- NbSiSb (P4/nmm, tetragonal): r2SCAN meta-GGA magnetic moment 0.00 μB/formula unit
- Fe5Ni (P4/mmm, tetragonal): HSE06 hybrid DFT (remark: not the ground state) magnetic moment 15.81 μB/formula unit
- Sr3IrO6 (C2/m, monoclinic): DFT (PBEsol) (remark: another spin order may be lower) magnetic moment 2.88 μB/formula unit
- ErCoC (P4_2/mmc, tetragonal): DFT (PBEsol) (remark: other calculations of this phase find no net moment) magnetic moment 3.15 μB/formula unit